With PBEsol+DMFT, we obtain for Nb3Pd (P4/mmm) a linear specific heat coefficient γ of 10.152 mJ/(mol K²).